Simulation summary

Formula  Symmetry  System  experimental value  Functional  Remark  Result
BaMn3S4  P2/c  -  -  HSE06  -  net magnetization 0.00 μ_B/atom
Tb7FeI12  R-3  (10-10) surface, ending in I over I, I, Tb, I, Tb, I, I, Tb and TbFe  -  r²SCAN+rVV10  -  γ_surf 0.25 J/m²
trigonal HfSnTe4  P3m1  periodic 2/2 multilayer  -  HSE06  -  computed energy band gap 0.00 eV
CaLa2PtAl3Ge2  Amm2  -  -  r2SCAN  -  interband ε_2 at 3 eV 16; interband ε_2 at 5 eV 8.0
trigonal CsNaAsH  P3m1  -  -  PET-OMat-S (machine-learned potential)  -  second-order elastic constant C44 5.85 GPa; Hill-averaged Poisson ratio 0.257; polycrystalline longitudinal elastic wave velocity v_l 2.611 km s⁻¹; shear sound speed (polycrystalline) 1.494 km s⁻¹; θ_D from the mean sound velocity 158.4 K
orthorhombic InGaSe3  Cmc2_1  -  -  r²SCAN+rVV10 and r²SCAN  -  longitudinal piezoelectric e constant maximised over direction 0.18 C/m2; magnitude of d_h 0.9 pC/N; maximum thickness-mode electromechanical coupling coefficient k_t² 0.2 %; largest thin-film piezoelectric coefficient e_31,f 0.18 C/m2; maximum piezoelectric energy-harvesting figure of merit (FOM) 0.4 GPa
BaMgAg4Zn2  R-3m  -  -  r2SCAN  -  R at λ = 450 nm 55 %; R at λ = 550 nm 75 %; R at λ = 633 nm 82 %; R at λ = 650 nm 83 %
cubic Rb2AcPuO6  Fm-3m  -  -  r²SCAN+U  -  V_zz(Rb) 0.00 ×10²¹ V/m²; V_zz(Ac) -0.046 ×10²¹ V/m²; actinium electric field gradient (EFG) asymmetry parameter 0.00; V_zz(Pu) 0.00 ×10²¹ V/m²; V_zz(O) 4.84 ×10²¹ V/m²; oxygen electric field gradient (EFG) asymmetry parameter 0.00
tetragonal MnFeAs  P4/nmm  -  -  r2SCAN  -  maximum phonon wavenumber 284 1/cm; phonon band center 173 1/cm; Debye temperature Θ_D based on the mean phonon frequency ⟨ω⟩ 333 K; width of the widest forbidden frequency range between phonon bands 0 1/cm; vibrational energy at 0 K 32.2 meV per atom; mass-specific isochoric heat capacity at 298 K 0.378 J/(g K)
cubic AgMn4S8  F-43m  -  -  r2SCAN  -  average volume per atom 19.1 Å^3/atom
monoclinic Ti2PdNiSi4  Pm  -  -  HSE06  -  formation energy from the elements -0.56 eV atom⁻¹
orthorhombic Zn2TiO4  Pbam  -  Zn2TiO4 (Fd-3m): refractive index 2.17 (at 589 nm)  HSE06+BSE  -  exciton binding energy (lowest direct state) 0.589 eV; photon energy of the first optically allowed exciton resonance 3.398 eV; BSE refractive index at 589 nm 2.306
Li2TlCl5  I4mm  -  -  B3PW91  -  computed energy band gap 3.72 eV
orthorhombic Mg2CuAu8  Immm  -  -  r2SCAN  -  average volume per atom 17.4 Å^3/atom
9R-BaSiO3  -  As replacing Si, 3b lattice site, (x, y, z) = (0, 0, 0.5), growth limit where this defect forms most easily  -  r²SCAN with HSE06 band edges  further charges may be stable  defect formation energy E^f for a mid-gap Fermi level 0.99 eV
tetragonal Pd5CdSe  P4/mmm  -  -  r2SCAN  -  small-sphere absorption in water over the 400–700 nm range 18 μm²/μm³; small-sphere absorption in water over the 700–1350 nm range 3.3 μm²/μm³